Calculated properties

intermetallic Ba6IrCu2 in Pnnm, No. 58; r²SCAN; density of states at the Fermi level with spin-orbit coupling 0.54 per eV per atom
BaRhPt in Imma; r²SCAN; density of states at the Fermi level with spin-orbit coupling 0.52 per eV per atom
lanthanum nickel palladium antimonide (La2NiPd4Sb3) in P-4m2, No. 115; r²SCAN; density of states at the Fermi level with spin-orbit coupling 0.57 per eV per atom
intermetallic MgZnBi in C2/m, No. 12; r2SCAN+rVV10; density of states at the Fermi level with spin-orbit coupling 0.21 per eV per atom